Ca2Zn2As3 in C2/m, at 300 K / DFT (r2SCAN) / cutoff frequency for 50% of the phonon heat transport 44 cm^-1 / cutoff frequency for 90% of the phonon heat transport 121 cm^-1
monoclinic AgPdS2O8 in C2/m, No. 12, absolute temperature 300 K / DFT (r2SCAN) / cutoff frequency for 90% of the phonon heat transport 216 cm^-1
cubic Mn4Be3Ge3O12S in P-43n, No. 218, absolute temperature 300 K / r2SCAN+U / cutoff frequency for 50% of the phonon heat transport 48 cm^-1 / cutoff frequency for 90% of the phonon heat transport 101 cm^-1
monoclinic ordered Sr0.2Ca0.8O in C2/m, No. 12, absolute temperature 300 K / DFT (r2SCAN) / cutoff frequency for 50% of the phonon heat transport 87 cm^-1 / cutoff frequency for 90% of the phonon heat transport 235 cm^-1
cubic InBa2SbO6 in Fm-3m, No. 225, absolute temperature 600 K / DFT (r2SCAN) / cutoff frequency for 50% of the phonon heat transport 84 cm^-1 / cutoff frequency for 90% of the phonon heat transport 388 cm^-1
cubic ScFeBa2O6 in Fm-3m, No. 225, absolute temperature 300 K / r2SCAN+U / cutoff frequency for 50% of the phonon heat transport 73 cm^-1 / cutoff frequency for 90% of the phonon heat transport 254 cm^-1
trigonal FePO4, absolute temperature 300 K / r2SCAN+U / cutoff frequency for 50% of the phonon heat transport 47 cm^-1
monoclinic Fe2Rb4O5 in C2/c, No. 15, absolute temperature 300 K / r2SCAN+U / cutoff frequency for 50% of the phonon heat transport 34 cm^-1 / cutoff frequency for 90% of the phonon heat transport 307 cm^-1